Simulation summary

PBEsol predicts that Ti4NO (P2/m, no. 10) has a bulk modulus of 193 GPa.
r²SCAN+rVV10 gives Ca2AgO2Cl2 (I4/mmm, no. 139) a bulk modulus of 81 GPa.
r2SCAN gives MgIr (C2/m, no. 12) a bulk modulus of 141 GPa.
r2SCAN gives YbPo (Fm-3m) a bulk modulus of 37 GPa.